| Formula | Symmetry | Theory | Result |
|---|---|---|---|
| ε-Fe₅Al₈ | - | r2SCAN meta-GGA | largest spin magnetic moment in an atom-centered sphere 2.39 μ_B; min E(other magnetic orders) − min E(altermagnetic orders) -130 meV per magnetic atom |
| tetragonal Mn₂Ir₉Zn | P4/mmm | r2SCAN meta-GGA | largest spin magnetic moment in an atom-centered sphere 3.32 μ_B |
| monoclinic FeP₂O₇ | C2/m | r2SCAN+U | largest spin magnetic moment in an atom-centered sphere 3.99 μ_B |
| hexagonal CeZnTl | P6₃/mmc | r2SCAN meta-GGA | largest spin magnetic moment in an atom-centered sphere 1.15 μ_B |
| tetragonal CuGaAlO₄ | P4₁22 | r2SCAN+U | largest spin magnetic moment in an atom-centered sphere 0.72 μ_B; min E(other magnetic orders) − min E(altermagnetic orders) -14 meV per magnetic atom |
| monoclinic Na₂CoGa₂O₆ | C2/m | r2SCAN+U | largest spin magnetic moment in an atom-centered sphere 1.07 μ_B |
| tetragonal BiFeO₄ | I4₁md | r2SCAN+U | largest spin magnetic moment in an atom-centered sphere 3.99 μ_B; avg. spin splitting (VBM − 1 eV to VBM) 0.090 eV; average spin splitting in the lowest 1 eV of unoccupied states 0.016 eV; min E(other magnetic orders) − min E(altermagnetic orders) 15 meV per magnetic atom |
| CdZnPdF6 | P-31c | r2SCAN meta-GGA | largest spin magnetic moment in an atom-centered sphere 1.43 μ_B |